First-principles data

When NaLi3Cl4 in P-43m, #215 is calculated with PBE, the cell volume V is 185.4 Å³, the number of atoms in the cell is 8 and the volume per atom is 23.17 Å³. We ran r2SCAN on LiYPtGe in F-43m, #216 and found that its conventional cell volume is 275.0 Å³ and its number of atoms in the cell is 16. We ran SevenNet-l3i5+D3(BJ) (machine-learned potential) on Sr2Ca4TeSe5 in C2 and found that its unit cell volume is 670.8 Å³ and its number of atoms in the cell is 24. When zinc-blende BeTe is calculated with PBEsol, the unit-cell volume is 176.8 Å³, the number of formula units Z is 4 and the volume per atom is 22.09 Å³. When AcI3 in P6_3/m, #176 is calculated with r2SCAN, the cell volume (8 atoms) is 345.9 Å³. We ran PET-MAD-S 1.6 (machine-learned potential) on B2PAs in P-4m2, #115 and found that its unit cell volume is 50.50 Å³ and its number of atoms in the cell is 4. We ran rSCAN on W3N2 in R-3c, #167 and found that its unit cell volume (hexagonal axes, Z = 6) is 343.6 Å³. When β-BaZrF6 is calculated with PBEsol, the unit-cell volume is 473.9 Å³, the number of formula units Z is 4 and the volume per atom is 14.81 Å³. When CoNi3Pt4 in I4/mmm, #139 is calculated with PBEsol, the unit cell volume (Z = 2) is 205.9 Å³. When NiPd2Fe in P4/mmm, #123 is calculated with EAM (force field), the unit cell volume is 53.05 Å³ and the number of atoms in the cell is 4. We ran r2SCAN+D4 on PCl5 in P4/n, #85 and found that its unit-cell volume (24 atoms) is 630.5 Å³. When Nb6SiSb in F4_132, #210 is calculated with r2SCAN, the unit cell volume (Z = 8) is 1122 Å³. We ran r2SCAN on LiCoN in Pmma, #51 and found that its unit cell volume (Z = 2) is 64.08 Å³. When LuZrInAl in P4mm, #99 is calculated with r2SCAN, the volume of the unit cell is 86.47 Å³ and the number of formula units Z is 1. When BaBi2S4 in R-3m, #166 is calculated with r2SCAN+rVV10, the cell volume V (hexagonal axes, Z = 3) is 583.4 Å³ and the volume per atom is 27.78 Å³. We ran HSE06 on Zr3Hf2TiPd6 in Cmmm, #65 and found that its cell volume (Z = 2) is 433.6 Å³.